When rock salt SrSe (Fm3̄m) (based on the r²SCAN-rVV10 crystal structure) is calculated with mBJ, the calculated smallest direct gap is 3.60 eV. In experiments on it, the smallest direct gap is 4.47 eV (NaCl structure, 2 K, at X). When aluminum replacing magnesium in double perovskite WMgCa₂O₆ is calculated with r²SCAN with HSE06 band edges (remark: further charges may be stable), the (0/+1) CTL above the VBM is 4.01 eV and the donor ionization energy (0/+1) is 0.83 eV. We ran MS2 on Mo₃B₄ (Immm) and found that its density of states within about 0.2 eV of the Fermi energy is 0.427 states/eV per atom. We ran r2SCAN on the (10-11) surface of Y2Ga7 (P-3m1) and found that its work function Φ is 4.3 eV. We ran r2SCAN on GaZnLa₆ (I4/mmm) and found that its principal EFG component V_zz at the Ga site is -2.13 ×10²¹ V/m², its EFG asymmetry parameter η at the Ga site is 0.00, its Ga quadrupolar coupling constant C_Q (absolute value) is 8.79 MHz and its position of the highest-frequency peak in the gallium NQR spectrum is 4.39 MHz. When V₂IrS₆ (P1̄) is calculated with r²SCAN+rVV10, the single-crystal elastic constant C44 is 33.8 GPa, the single-crystal elastic constant C55 is 45.5 GPa, the single-crystal elastic constant C66 is 22.1 GPa, the single-crystal elastic constant C14 is -9.0 GPa, the single-crystal elastic constant C15 is -0.7 GPa and the single-crystal elastic constant C16 is 0.1 GPa. We ran r²SCAN+U+rVV10 on VZrI₆ (P3̄1m) and found that its B_0 is 13 GPa. We ran HSE06 on Sc₂MgI₆ (C2/m) and found that its calculated E_g (1L) is 0.46 eV. We ran MACE-MPA-0 (machine-learned potential) on Na2TaBiO6 (R3) (+0.8% biaxial strain in the (10-10) plane) and found that its volume per atom is 13 Å3/atom. We ran r²SCAN shifted to the HSE06 gap on RuNa₄H₆ (R3̄c) and found that its refractive index at 589 nm (E ⊥ c) is 1.90 and its refractive index along the c axis at 589 nm is 1.91. We ran r²SCAN with HSE06 band edges on hydrogen at an interstitial site in RbZn₂BO₃Cl₂ (R32) (growth conditions most conducive to defect formation) and found that its defect formation energy of the +1 charge state for E_F at the valence band edge is -1.51 eV, its defect formation energy of the 0 charge state for E_F at the valence band edge is 2.93 eV and its defect formation energy of the -1 charge state for E_F at the valence band edge is 5.94 eV. We ran r2SCAN on GaNaO₂ (Pna2₁) (remark: signs depend on the cell's orientation) and found that its electronic contribution to the Pockels coefficient r33 is 0.09 pm/V, its electronic contribution to the Pockels coefficient r23 is 0.05 pm/V, its electronic contribution to the Pockels coefficient r42 is 0.05 pm/V, its electronic contribution to the Pockels coefficient r51 is 0.09 pm/V and its electronic contribution to the Pockels coefficient r13 is 0.09 pm/V. We ran r2SCAN on Cr3N2 (R-3m) (-0.8% uniaxial strain along [1-100]) and found that its softest optical mode frequency at q = 0 (negative if unstable) is 161.1 cm^-1. We ran r²SCAN+rVV10 on CuC₁₀N₃H₉Cl₂ (C2) and found that its single-crystal elastic constant C44 is 10.4 GPa, its single-crystal elastic constant C55 is 6.5 GPa, its single-crystal elastic constant C66 is 5.2 GPa, its single-crystal elastic constant C15 is 4.1 GPa, its single-crystal elastic constant C25 is -1.8 GPa and its single-crystal elastic constant C35 is 3.0 GPa. When C13H18N2O (P21) is calculated with r²SCAN+rVV10, the m_e* is 3.70 mₑ. When Ba2LaF6 (Immm) (at 300 K) is calculated with r2SCAN, the phonon frequency below which 50% of the heat is carried for a grain size of 100 nm is 56 cm^-1 and the phonon frequency below which 90% of the heat is carried for a grain size of 100 nm is 131 cm^-1. When ZnS (P3m1) ((101̄0) biaxial strain, ε = -1%) is calculated with r2SCAN, the calculated lowest direct band-gap energy E_dir is 2.743 eV. Measurements on unstrained ZnS (β, F-43m) find a band gap of 3.6 eV (0 K). When La₄Sb₂N₂Se (C2/m) is calculated with r²SCAN+rVV10, the ε_2 at 0.5 eV excluding the intraband (Drude) term is 1.6, the ε_2 at 0.75 eV excluding the intraband (Drude) term is 1.3, the ε_2 at 1 eV excluding the intraband (Drude) term is 2.0, the ε_2 at 1.25 eV excluding the intraband (Drude) term is 2.0, the ε_2 at 1.5 eV excluding the intraband (Drude) term is 2.8 and the ε_2 at 2 eV excluding the intraband (Drude) term is 3.2. We ran r2SCAN on B20 FeGe and found that its mean E_vac for a set of vacancies is 0.73 eV. When ZnCuI₃Br (P1) is calculated with rVV10, the softest optical mode frequency at q = 0 (negative if unstable) is 43.55 cm^-1. When Ga₂MgLi₆ (R3̄m) is calculated with the RPA on formation and cohesion (on r²SCAN's orbitals), the cohesive energy in the random-phase approximation is 1.90 eV/atom and the random-phase-approximation (RPA) formation energy is -0.19 eV/atom. We ran PET-OMAD-S (machine-learned potential) on PbSnMgTe₃ (Imm2) and found that its B_0 is 41 GPa. We ran r²SCAN shifted to the HSE06 gap on SrGd2O4 (Fd-3m) and found that its long-wavelength refractive index is 1.88, its high-frequency dielectric constant is 3.53, its refractive index at 589 nm is 1.91, its constringence is 37, its direct absorption onset at α = 1 μm⁻¹ is 5.23 eV and its calculated onset energy in excess of the band gap E_g is 0.34 eV. We ran r2SCAN on Pt₁₂Pd₃Mn (P4/mmm) and found that its E_form is -0.2 eV/atom. We ran r²SCAN with HSE06 band edges on chlorine replacing oxygen in In₆TeO₁₂ (R3̄) (frac. coords [0.02, 0.22, 0.4], Wyckoff symbol 18f) and found that its (0/+1) CTL above the VBM is 2.86 eV and its donor ionization energy (0/+1) is 0.01 eV. When Sr3Y(BO3)3 (R-3) is calculated with r2SCAN, the B/G is 1.47, the longitudinal elastic wave velocity (v_l) is 5.18 km/s, the sound velocity v_T (shear mode) is 3.09 km/s, the average sound speed v_avg is 3.42 km/s, the θ_Debye is 433 K and the minimum lattice contribution to the thermal conductivity is 1.1 W m-1 K-1. We ran r²SCAN+rVV10 on the (1 1 1) surface of SnCdCu₂Te₂Se₂ (Fmm2) (a half layer of Se termination above Cu) and found that its work function Φ is 5.4 eV. When Ga₂PtTi (Cmcm) is calculated with r2SCAN, the ε_2 at 3 eV excluding the intraband (Drude) term is 18 and the ε_2 at 5 eV excluding the intraband (Drude) term is 9.2. When orthorhombic Ca₃AsN is calculated with r²SCAN+SOC, the intrinsic conductivity per unit relaxation time (σ/τ) at T = 600 K is 2.6e-05 ×10¹⁸ per Ω m s and the intrinsic conductivity per unit relaxation time (σ/τ) at T = 900 K is 0.0029 ×10¹⁸ per Ω m s. When ZrInKF₆ (P3̄1c) is calculated with r2SCAN, the distance to the convex hull is 87 meV atom⁻¹, the crystal binding energy relative to isolated atoms is 4.90 eV/atom and the density ρ is 3.50 g cm⁻³. We ran WC on SnSi₅ (I4̄m2) and found that its calculated bandgap energy is 0.3 eV. We ran rVV10 on Mo₂TaS₂Se₄ (P3m1) and found that its B_0 is 46 GPa.